Simulation summary

1. tetragonal NaGaS2 in I4/mcm, tetragonal, ion: Na, by: vacancy, directions: 1: a learned potential (on structures that it relaxed and DFT didn't) vacancy-mediated Na migration barrier (MLIP) 0.01 eV